{"compound": "CaIn(BO3)2", "space_group": "R-3", "method": "r²SCAN", "d ln M/d ln V": 0.13, "K [GPa]": 106}
{"compound": "4H SiC(101̄0) covered by BaAu₂O₄(100) [I4₁/a]", "method": "r2SCAN+rVV10", "work of interfacial separation [J m⁻²]": 4.43, "minimum distance across the interface d_min [Å]": 1.61, "interfacial dipole shift [eV]": 0.431}
{"compound": "CdMnC₂O₆", "space_group": "R3̄, #148", "method": "r2SCAN+U", "elastic constant C11 [GPa]": 206, "elastic constant C12 [GPa]": 96.9, "elastic constant C13 [GPa]": 78.4, "elastic constant C33 [GPa]": 115, "elastic constant C44 [GPa]": 39.2, "elastic constant C14 [GPa]": 16.4}
{"compound": "Ca2CrTa2O8", "space_group": "P-1", "method": "r2SCAN+U", "n-type DOS effective mass [m_0]": 11, "effective conduction band density of states (300 K) [per cm³]": 8.6e+20, "CB1–CB2 separation within the CBM spin channel [eV]": 0.23, "effective hole mass for density of states calculations [m_0]": 27, "effective valence band density of states (300 K) [per cm³]": 3.5e+21, "ΔE to next VB (same spin) [eV]": 0.40}
{"compound": "Ag₃MgSr₂Sb₄", "space_group": "P4̄m2, #115", "method": "r2SCAN+rVV10", "4d orbital population per Ag atom (occupied states)": 9.8, "DOS-weighted average of E − EF over occupied Ag 4d states [eV]": -5.47, "5s orbital population per Sb atom (occupied states)": 1.8, "DOS-weighted average of E − EF over occupied Sb 5s states [eV]": -9.74, "5p orbital population per Sb atom (occupied states)": 4.3, "DOS-weighted average of E − EF over occupied Sb 5p states [eV]": -3.14}
{"compound": "a-Zr₀.₆₆Al₀.₂₂Ti₀.₁₂O₁.₈₉", "method": "r2SCAN+rVV10", "remark": "a learned potential made the glass", "ρ [g/cm^3]": 4.92}
{"compound": "CsRbWSe4", "space_group": "P21/m", "method": "r2SCAN+rVV10", "energy above the hull (EAH) [meV per atom]": 3, "E_coh per atom [eV atom⁻¹]": 3.98, "mass density [g/cm^3]": 4.92, "formation energy with SOC [eV atom⁻¹]": -1.002}
{"compound": "YGeSi", "space_group": "Cmcm, #63", "method": "r²SCAN", "elastic constant C44 [GPa]": 56.8, "elastic constant C55 [GPa]": 76.1, "elastic constant C66 [GPa]": 63.6}